Calculated properties

* MoPt2-type VPt2 (Immm): r2SCAN longest Pt–X distance (X = first-shell neighbor) 2.842 angstrom